TaV8W3 (space group P3m1, No. 156) | r2SCAN meta-GGA | zz component of the Ta electric-field-gradient tensor in its principal axis system 4.03 ×10²¹ V/m² | η_Q(Ta) 0.00 | magnitude of C_Q(Ta) 309 MHz | highest nuclear quadrupole resonance frequency of tantalum 66.2 MHz
Ag2TeF6 (space group R-3, No. 148) | DFT-LDA (remark: doubtful: it relaxed to a cell whose proportions differ from the given one's by over 8%) | theoretical minimum direct band gap 1.977 eV
1T-VSeS | r2SCAN+rVV10 | vanadium 3d density of states at the Fermi energy per eV per vanadium atom 0.75 | selenium 4p density of states at the Fermi energy per eV per selenium atom 0.11 | sulfur 3p density of states at the Fermi energy per eV per sulfur atom 0.067
ZrTi2Ga4 (space group I4/mmm, No. 139), (1 0 1) surface, terminated by 2 Ga, with Ti beneath | r2SCAN meta-GGA | electron work function 4.51 eV
In2PAs (space group R3m, No. 160), +3% (0001) biaxial strain, out-of-plane dimension fixed | PET-OMat-S (machine-learned potential) | lowest zone-center optical phonon frequency (negative if imaginary) 39.53 cm-1
ThGe (space group I41md), (105) surface | r2SCAN meta-GGA | surface energy σ 0.88 J/m²
IrGaSi (space group P2/m), 1 + 1 superlattice | TM | electronic density of states near the Fermi level (within about 0.4 eV) 0.332 states/eV per atom
BiGaO3 (space group Pmc21, No. 26), temperature: 300 K | r2SCAN meta-GGA | percentage ratio of third-order to harmonic forces under classical thermal sampling 14 | four-phonon scattering as a percentage of all scattering of heat-carrying phonons 20 | percentage of lattice thermal conductivity from wave-like tunnelling 15
Pm-3m ScPt(110) on Cmcm Ta3N5(001) | r2SCAN+rVV10 | minimum distance across the interface d_min 2.09 Å | interface dipole barrier 0.37 eV
Fe3O2F4 (space group Pm, No. 6) | r2SCAN+U | width of the fully spin-polarized energy window below the VBM 0.98 eV | opposite-spin CBM relative to the overall CBM 0.31 eV
Sr8Ag2In (space group C2/m) | r2SCAN meta-GGA | ρλ along the worst axis 50.7 ×10⁻¹⁶ Ω m²
MgHf2Ni4Al (space group P-3m1, No. 164) | mBEEF | electronic density of states near the Fermi level (within about 0.2 eV) 0.601 states/eV per atom
C14H8N4S2 (space group P21/c) | r2SCAN+rVV10 | cell volume per atom 10.5 Å^3/atom
AlTeS3 (space group P21/c, No. 14), temperature: 300 K | r2SCAN+rVV10 | intragrain lattice thermal conductivity along a for a grain size of 100 nm 0.64 W/m-K | b-axis lattice thermal conductivity of a single 100 nm grain 0.83 W/m-K | lattice thermal conductivity along the c axis within a single 100 nm grain 1.4 W/m-K
Zr7Bi2 (space group P-62m, No. 189) | r2SCAN meta-GGA | cell volume per atom 23.8 Å^3/atom
Pd8AuSi2 (space group Immm) | r2SCAN meta-GGA | optical reflectivity R at 450 nm 55 % | optical reflectivity R at 550 nm 61 % | optical reflectivity R at 633 nm 65 % | optical reflectivity R at 650 nm 65 %
LaAg2In3 (space group Immm, No. 71) | r2SCAN meta-GGA | number of electrons in occupied 5d states per La atom 2.3 | occupied La 5d band centre relative to E_F -2.19 eV | number of electrons in occupied 4f states per La atom 0.2 | occupied La 4f band centre relative to E_F -1.38 eV | number of electrons in occupied 4d states per Ag atom 9.7 | occupied Ag 4d band centre relative to E_F -5.18 eV
YSiTe3, sheet | HISS | theoretical widest gap in the density of states around E_F 2.028 eV | theoretical HOMO-LUMO gap 2.028 eV
ZnWO4(010) [P2/c] deposited on La2O3(0001) [P-3m1] | r2SCAN+rVV10 with HSE06 band edges | valence band offset ΔE_v (positive if lower in La2O3) -1.17 eV | conduction band offset ΔE_c (positive if lower in La2O3) -2.10 eV
Cs3K2UO6 (space group C2/m) | r2SCAN meta-GGA | net spin moment with SOC 0.83 μB per formula unit
Hf2Au3Ag (space group P4mm) | DFT (PBEsol) | theoretical electronic band gap 0.00 eV
K2Fe2Cl7 (space group C2/m, No. 12) | r2SCAN+U+rVV10 | band gap pressure coefficient 64.1 meV/GPa | theoretical dE_g/d ln V -0.50 eV | theoretical slope of the minimum direct gap vs. ln(V/V_0) -0.55 eV | volume dependence of the magnetic moment, ∂ln m/∂ln V 0.00 | bulk modulus (K) 7.7 GPa
SrMgSn2Al (space group I-4m2) | DFT (PBEsol) | electronic density of states near the Fermi level (within about 0.2 eV) 0.329 states/eV per atom | direction-averaged Drude plasma frequency 4.385 eV | intraband plasma frequency ω_p (E ∥ ab) 3.344 eV | intraband plasma energy for polarisation parallel to the c axis 5.944 eV | orientation-averaged ρλ product 21.34 10⁻¹⁶ Ω m² | ρ_0λ within the basal plane 32.61 10⁻¹⁶ Ω m²
orthorhombic zinc silicon nitride, native N interstitial, growth conditions giving the lowest defect formation energy | r2SCAN with HSE06 band edges | defect formation energy at the valence band maximum (q = +3) 3.09 eV | defect formation energy at the valence band maximum (q = +2) 2.90 eV | defect formation energy at the valence band maximum (q = +1) 3.82 eV | defect formation energy at the valence band maximum (q = 0) 5.99 eV | defect formation energy at the valence band maximum (q = -1) 8.91 eV | defect formation energy at the valence band maximum (q = -2) 14.09 eV
Ba12Zn11Zr2SnS28 (space group Fmm2, No. 42) | HSEsol | cell volume per atom 24.1 Å^3/atom
C6H5FeO5S (space group C2/c, No. 15) | r2SCAN+rVV10 | distance to the convex hull 260 meV/atom | cohesive energy 5.01 eV/atom | density ρ 1.92 g/cm³
KBr2F (space group P4/mmm, No. 123) | r2SCAN+rVV10 shifted to the HSE06 gap | theoretical E_onset − E_g 1.59 eV | lowest photon energy with direct absorption coefficient α_dir ≥ 10 μm⁻¹ 4.13 eV | α_dir(589 nm) 0.00 per μm | limiting efficiency of a 0.5-micrometre-thick solar cell based on the direct absorption spectrum 1.7 %
Li2Rh2US6 (space group C2/m, No. 12) | r2SCAN meta-GGA | Rh–S nearest-neighbor distance 2.39 Å | Li–S nearest-neighbor distance 2.52 Å | U–S nearest-neighbor distance 2.65 Å
Ba5V2O4S8 (space group Cmce, No. 64) | r2SCAN meta-GGA | m_e* 4.00 m0
AuIn2Sn (space group P-3m1) | DFT (PBEsol) | formation energy -0.16 eV/atom
KNaY2Cl8 (space group P2/m, No. 10) | r2SCAN+rVV10 | electron effective mass along b 0.60 m0 | electron effective mass in a direction tilted 13 degrees from the a axis 9.8 m0 | electron m* at 13° relative to the a–b plane normal 43 m0
La2CuZn4Ga3 (space group P-4m2, No. 115) | r2SCAN meta-GGA | interband contribution to ε_2 at 0.5 eV 79 | interband contribution to ε_2 at 0.75 eV 38 | interband contribution to ε_2 at 1 eV 27 | interband contribution to ε_2 at 1.25 eV 23 | interband contribution to ε_2 at 1.5 eV 20 | interband contribution to ε_2 at 2 eV 19